DFT results

| Compound | Symmetry | Case | Functional | Remark | Result |
|---|---|---|---|---|---|
| Ba3SrTi4O12 | I4mm | (001) surface | r²SCAN | - | surface energy σ 1.12 J/m2 |
| B2PAs | I-42d, No. 122 | - | r²SCAN | without LO-TO splitting | maximum zone-center phonon frequency (no LO-TO splitting) 792 cm^-1 |
| ZnInGeAs3 | C222, No. 21 | - | r²SCAN | - | net magnetic moment μ 0.00 μB/atom |
| TlCeTe2 | R-3m, No. 166 | - | r2SCAN+rVV10 shifted to the HSE06 gap | - | zero-frequency electronic refractive index 2.90; electronic contribution to the dielectric constant 8.38; RI at 589 nm 3.31; long-wavelength birefringence 0.007; 589 nm birefringence 0.059; threshold energy for direct absorption of 1 per micrometer 1.85 eV |
| Ca3Ag8 | Im-3m, No. 229 | neutral Ag-site vacancy (V_Ag), Wyckoff position 24h (0, 0.34, 0.34), in the Ag-rich limit | r²SCAN | - | E_f (unrelaxed) 0.91 eV; ΔM_tot 0.0 μ_B |
| Yb2Pb | P6_3/mmc, No. 194 | - | r²SCAN | - | spectral reflectance R(λ) at 450 nm 56 %; spectral reflectance R(λ) at 550 nm 56 %; spectral reflectance R(λ) at 633 nm 50 %; spectral reflectance R(λ) at 650 nm 49 % |
| BiSnSbO6 | P312, No. 149 | 119Sn nuclear gamma resonance (NGR) spectrum | r²SCAN | - | tin isomer shift referenced to SnO2 or CaSnO3 0.16 mm/s; Sn quadrupole splitting -0.49 mm/s; electric field gradient (EFG) V_zz at tin nuclei 5.95 ×10²¹ V/m²; Sn-site field-gradient asymmetry parameter 0.00 |
| PmGdO2I2 | P4mm, No. 99 | - | r2SCAN+rVV10 | - | mean atomic volume 24.5 Å3/atom |
| La2AlSi | Amm2 | - | MACE-MPA-0 (machine-learned potential) | - | bulk modulus 48 GPa |
| Zr15SiO32 | P1 | - | r²SCAN | - | shear modulus μ 83 GPa; modulus of elasticity 218 GPa |
| AgCuTiTe3(40-1) surface | C2/m, No. 12 | outermost layer AgTe, subsurface Te | r2SCAN+rVV10 | - | Δz of surface Ag (positive away from the slab center) -0.19 Å; Δz of surface Te (positive away from the slab center) 0.04 Å |
| P6_3/mmc YCuO2(11-22) with a P-4m2 AlInAs2(001) [zincblende (100)] overlayer, fit 3 | - | - | r2SCAN+rVV10 | - | work of separation 1.21 J/m2; minimum atom–atom distance between film and substrate 1.80 Å; interfacial dipole shift 0.780 eV |
| AgTl2AlF6 | Fm-3m | - | PET-MAD-S 1.6 (machine-learned potential) | - | heat of formation -2.63 eV atom⁻¹ |
| RbCu2I3 | Cmcm, No. 63 | - | r2SCAN+rVV10 | - | avg. Bader vol. (Rb) 29.6 Å³; avg. Bader vol. (Cu) 15.0 Å³; avg. Bader vol. (I) 45.1 Å³ |
| NiIrAs6 | C2/m, No. 12 | - | r²SCAN | - | bulk resistivity times mean free path along the axis where the product is largest 42.0 ×10⁻¹⁶ Ω m² |
| Co4GaSb12 | Im-3 | - | r²SCAN | - | Fermi-level density of states g(E_F) in the presence of SOC 0.37 per eV per atom |
| SrMg3SiN4 | I41/a | C on N's site, site 16f at 0.05 0.08 0.2 | DD-RSH-CAM | - | charge-state transition level (0/+1) referenced to the VBM 1.39 eV; charge-state transition level (0/+1) under the CBM 3.02 eV; charge-state transition level (-1/0) referenced to the VBM 2.04 eV; charge-state transition level (-1/0) under the CBM 2.37 eV |
| Ta4Ni2C | Fd-3m, No. 227 | - | r²SCAN | - | Fermi-level density of states g(E_F) in the presence of SOC 0.91 per eV per atom; E_coh with spin-orbit coupling 7.16 eV atom⁻¹ |
| Zn4TeSe3 | P-43m, No. 215 | - | r2SCAN and r2SCAN+rVV10 | signs depend on the cell's orientation | ionic contribution to the electro-optic coefficient r41 0.11 pm/V |
| Er5Al | C2/m, No. 12 | - | r2SCAN+rVV10 | 4f moments left out | maximum on-site magnetic moment 0.16 μ_B; saturation magnetisation μ_0M_s 0.00 T; Fermi-level spin polarization magnitude 0.00 %; energetic preference for ferromagnetism over the lowest-lying alternative ordering -14 meV per magnetic atom |
| Y2GeNbN5 | Cmc2_1, No. 36 | - | HSE06 | - | calculated minimum direct band gap 1.37 eV; calculated band-gap energy (incl. SOC) 1.09 eV |
| SrZnSb | C2/m, No. 12 | 600 K | r2SCAN+rVV10 | - | lattice thermal conductivity (κ_l) along [100] 1.5 W/mK; lattice thermal conductivity along the b axis 1.2 W/mK; LTC along the c-axis 0.84 W/mK |
| CaMn2P2 | I4/mmm | spins alternating (110) planes | SOGGA11 | - | calculated band gap E_g 0.00 eV |
| Y2Mg3Al2 | Cmmm, No. 65 | - | r²SCAN | - | avg. Bader vol. (Y) 19.3 Å³; avg. Bader vol. (Mg) 23.9 Å³; avg. Bader vol. (Al) 28.4 Å³ |